- monoclinic Ni(BF₄)F (100) surface [C2/c], outermost layer F, subsurface NiBF₃: r²SCAN+U surface energy 0.36 J/m2
- rhombohedral Mn₃CrTe₈ [R3̄m]: r²SCAN+rVV10 shear modulus 12.6 GPa, Young's modulus 33.3 GPa, Poisson ratio 0.32, density 6.34 g/cm³, hydrostatic bulk modulus 29.8 GPa, universal anisotropy index 1.8
- C7H5CuN4S [P21/c]: r²SCAN + spin-orbit coupling r2SCAN gap with the coupling 1.56 eV
- orthorhombic K₂PdTeS [Imm2]: r²SCAN+rVV10 hole mass (along a) 0.66 m_e, hole mass (along c) 1.6 m_e, hole mass (along b) 16 m_e
- tetragonal BaMg₂In₂ [I4/mmm]: HSE06 calculated band gap 0.00 eV
- AlF₃(112̄0) with a hexagonal Si₃N₄(101̄0) overlayer: r²SCAN+rVV10 with HSE06 band edges valence offset (film less substrate) 4.46 eV, conduction offset (film less substrate) -0.492 eV
- monoclinic Ag₃Au₂Zn₄ [C2/m]: r2SCAN wavelength (dip in reflectance) 480 nm, reflectance (dip in reflectance) 49 %
- rhombohedral Ac₆TcO₁₂ [R3̄]: r²SCAN shifted to the HSE06 gap calculated onset above band gap 0.09 eV, onset of direct absorption at 10 per μm 3.34 eV, direct absorption at 589 nm 0.00 per μm, efficiency of an ideal solar cell 0.5 μm thick by direct absorption 10.5 %
- Zr2Nb2CO3 [Cmmm]: r2SCAN formation energy -1.80 eV/atom
- Ge2SiS4 [P21/c], interstitial S, in the growth that favours it most: r²SCAN+rVV10 with HSE06 band edges (remark: further charges may be stable) formation energy with Fermi level in mid gap 1.16 eV
- triclinic Hg₃STe₂ [P1]: r²SCAN+D4 (remark: doubtful: it includes the strain energy of another functional's geometry) energy relative to the C2 order with 38% unlike pairs 4.406 meV/atom
- triclinic NaLi₂PuBr₈ [P1̄]: r²SCAN+rVV10 volume 29.6 Å³/atom
- Pd2NiIn [P4/mmm]: HSE06 transverse speed of sound in a polycrystal 2.319 km/s, elastic Debye temperature 311.6 K
- orthorhombic MgIn₂O₄ [Cmce]: mBJ hole mass (harmonic mean over directions) 1.210 m_e
- orthorhombic Cs₂AgCuO₄ (010) surface [Amm2], 5.2 Å thick film: PBEsol surface electron affinity 2.10 eV
- rhombohedral Y₆SeO₁₂ [R3̄], chlorine-for-oxygen substitution, 18f site at (0.04, 0.18, 0.89): HSE06 transition level above valence band (+1/-1) 2.23 eV, transition level below conduction band (+1/-1) 1.69 eV
- tetragonal Ga₂SiSe [I4̄2d], interstitial hydrogen: HSE06 transition level above valence band (+1/-1) 1.16 eV, transition level below conduction band (+1/-1) 0.60 eV
- monoclinic K₄Be₃O₅ [C2/c]: r2SCAN electron Frohlich coupling 3.56, electron polaron binding 163 meV, electron polaron mass 1.1 m_e, hole Frohlich coupling 15.3, mean longitudinal polar phonon 43 meV
- CaHf2O5 [P21/c]: HSE06 calculated band gap 5.40 eV
- monoclinic Rb₂Ag₂GeS₄ [C2/c]: r²SCAN+rVV10 nearest neighbours (Ge–S) 2.23 Å, nearest neighbours (Ag–S) 2.37 Å, nearest neighbours (Rb–S) 3.33 Å
- LiCe2GaS5 [Cmc21]: r2SCAN magnetic moment 0.22 μB/atom
- cubic Rb₂NaPBr₆ [Fm3̄m]: r²SCAN+rVV10 energy above hull 55 meV/atom, cohesive energy 2.79 eV/atom, density 3.76 g/cm³
- tetragonal Hf₄IrAs [P4/mcc]: r2SCAN states at the Fermi level 0.75 per eV per atom
- MnNi3Ga2 [P4/mmm]: r2SCAN formation energy -0.34 eV/atom
- monoclinic Ba₂Bi₂O₅ [P2₁/c]: r2SCAN energy above hull 0.0 meV/atom, cohesive energy 4.63 eV/atom, density 7.56 g/cm³, formation energy with spin-orbit coupling -2.009 eV/atom
- tetragonal BaGaAl [P4/nmm]: r2SCAN bulk modulus 27 GPa
- monoclinic Mg₂ZnCd₃Se₄Te₂ [Cm]: PET-OMAD-S (machine-learned potential) shear modulus (Hill average) 14.40 GPa, Young's modulus (Hill average) 39.10 GPa, highest zone-centre vibration of the computed cell 301.3 cm⁻¹, energy of mixing from MgZn2Se2Te and MgCd2Se2Te in the P3m1 structure 6.124 meV/atom, Poisson's ratio (Hill average) 0.357, longitudinal speed of sound in a polycrystal 3.621 km/s
- orthorhombic RuCo₄Ir₃ [Pmmm]: MACE-MPA-0 (machine-learned potential) (remark: without LO-TO splitting) highest zone-center phonon 200 cm-1
- tetragonal BaPr₂Sc₂O₇ [P4₂/mnm], vacant scandium site: HSE06 (remark: further charges may be stable; 4f levels left out) transition level above valence band (+3/+2) 0.46 eV, transition level below conduction band (+3/+2) 4.72 eV, transition level above valence band (+2/+1) 0.58 eV, transition level below conduction band (+2/+1) 4.60 eV, transition level above valence band (+1/-1) 1.35 eV, transition level below conduction band (+1/-1) 3.83 eV
- tetragonal Ba₂Mg₄Sn₃Ge [P4̄m2]: r2SCAN electrons per atom (filled shells, Ba 5p) 6.0, band centre from the Fermi level (filled shells, Ba 5p) -13.78 eV, electrons per atom (filled shells, Sn 5s) 1.7, band centre from the Fermi level (filled shells, Sn 5s) -7.13 eV, electrons per atom (filled shells, Sn 5p) 4.1, band centre from the Fermi level (filled shells, Sn 5p) -1.76 eV
- monoclinic Ba₂CuMgCr₂F₁₄ [C2/c]: r²SCAN+U formation energy -3.36 eV/atom
- monoclinic Ba₃Si₄P₆ [P2₁/m], hole-type charge carriers: r²SCAN + spin-orbit coupling (remark: The undoped crystal's own electrons and holes change the coefficient by 10 μV/K or more up to 10¹⁹ per cm³ at 900 K, and the second set's often at heavier doping and lower temperature too. Those values hang on the gap, and on giving electrons and holes the same relaxation time. r2SCAN usually makes a gap too narrow. HSE06 gives these bands a gap of 1.08 eV) Seebeck coefficient at 600 K (doping 1e+18 per cm³) 534 μV/K, Seebeck coefficient at 600 K (doping 1e+19 per cm³) 347 μV/K, Seebeck coefficient at 600 K (doping 1e+20 per cm³) 180 μV/K, Seebeck coefficient at 600 K (doping 1e+21 per cm³) 74 μV/K